{"formula": "Al3NiCoRu", "sg": "P4mm", "xc": "PET-OMat-S (machine-learned potential)", "cell volume V [Å³]": 74.81, "number of formula units Z": 1}
{"formula": "TaFeSr2O6", "sg": "P4/mmm", "xc": "DFT (PBEsol)", "remark": "doubtful", "cell volume V (Z = 1) [Å³]": 123.3}
{"formula": "V9Mo", "sg": "C2/m", "xc": "r2SCAN meta-GGA", "cell volume V (Z = 2) [Å³]": 269.3}
{"formula": "LiCr3O8", "sg": "C2/m", "xc": "r²SCAN+U", "cell volume V [Å³]": 280.8, "number of atoms in the cell": 24, "volume per atom [Å³]": 11.70}
{"formula": "CaLi2Br4", "sg": "C2/m", "xc": "r2SCAN meta-GGA", "cell volume V (Z = 2) [Å³]": 402.4}
{"formula": "β-arsenic telluride", "sg": "R-3m", "xc": "r²SCAN+rVV10", "cell volume V (hexagonal axes) [Å³]": 426.9, "number of formula units Z": 3}
{"formula": "GaPN2", "sg": "P-62m", "xc": "r²SCAN+rVV10", "cell volume V (12 atoms) [Å³]": 141.2}
{"formula": "GaInTe2", "sg": "R3m", "xc": "PBE+D3(BJ)", "cell volume V (hexagonal axes) [Å³]": 389.4, "number of formula units Z": 3}